{"formula": "Ti2Zr2NbHfN6", "sg": "Amm2", "xc": "PET-MAD-S 1.6 (machine-learned potential)", "unit cell volume [Å³]": 266.6, "number of formula units Z": 2}
{"formula": "AlIn3O6", "sg": "R3", "xc": "PBEsol", "volume of the conventional unit cell (hexagonal axes) [Å³]": 346.3, "number of atoms in the cell": 30, "volume per atom [Å³]": 11.54}
{"formula": "Ca3Mg7Ag4", "sg": "C2/m", "xc": "r²SCAN", "volume of the conventional unit cell (Z = 2) [Å³]": 663.6}
{"formula": "Zr6Al2PN", "sg": "C2/m", "xc": "r²SCAN", "unit-cell volume [Å³]": 380.9, "number of atoms in the cell": 20}
{"formula": "InS2", "sg": "C2/m", "xc": "r2SCAN+rVV10", "unit cell volume (Z = 4) [Å³]": 272.6}
{"formula": "CuCo", "sg": "P-6m2", "xc": "optB86b-vdW", "unit cell volume (2 atoms) [Å³]": 22.36, "volume per atom [Å³]": 11.18}
{"formula": "Co2Si", "sg": "Pnma", "xc": "vdW-DF2", "cell volume V (Z = 4) [Å³]": 136.8, "volume per atom [Å³]": 11.40}
{"formula": "Al2Zn3S6", "sg": "R3", "xc": "r²SCAN", "unit cell volume (hexagonal axes) [Å³]": 683.4, "number of formula units Z": 3, "volume per atom [Å³]": 20.71}
{"formula": "V3AgCs2F12", "sg": "R-3m", "xc": "PBE+U", "cell volume V (hexagonal axes, 54 atoms) [Å³]": 958.0}
{"formula": "BaCa2Ni3Sn3Ge6", "sg": "Fmm2", "xc": "r²SCAN", "volume of the unit cell (Z = 4) [Å³]": 1244, "volume per atom [Å³]": 20.73}
{"formula": "BaGe6N8", "sg": "Imm2", "xc": "r²SCAN", "volume of the unit cell [Å³]": 415.2, "number of atoms in the cell": 30}
{"formula": "CuAl2", "sg": "I4/mmm", "xc": "vdW-DF-C09", "volume of the unit cell [Å³]": 86.98, "number of atoms in the cell": 6}